compound & space group & system & method & strain normal to the (0001) plane [%] \\
\hline
ZnCd4S2Se3 & R3m & +1% biaxial strain in the (0001) plane & HSE06 & -0.774 \\
NaScBi2O6 & R3 & +1.5% biaxial strain in the (0001) plane & r2SCAN & -1.550 \\
rhombohedral InGa4Sb5 & R3m & +2.4% biaxial strain in the (0001) plane & r2SCAN & -1.076 \\
trigonal Fe2Co & P-3m1 & -1.5% biaxial strain in the (0001) plane & r2SCAN & 0.880 \\
HgInTeI & P3m1 & +1.6% biaxial strain in the (0001) plane & HSE06+D3 & -1.429 \\
rhombohedral Na2Hg2CaBi2 & R-3m & -1% biaxial strain in the (0001) plane & r2SCAN & 0.913 \\
rhombohedral Sr6Ca2N4Se & R3m & -0.8% biaxial strain in the (0001) plane & HSE06 & 0.516 \\
α-lithium iodate & - & +1.6% biaxial strain in the (0001) plane & r2SCAN & -0.399 \\
TlNiAlF6 & P312 & +1.2% biaxial strain in the (0001) plane & HSE06 & -1.188 \\
Hf2MnCo3 & R-3m & -1% biaxial strain in the (0001) plane & PBEsol & 0.779 \\
trigonal GaAl2PAs2 & P3m1 & -1.2% biaxial strain in the (0001) plane & r2SCAN & 0.576 \\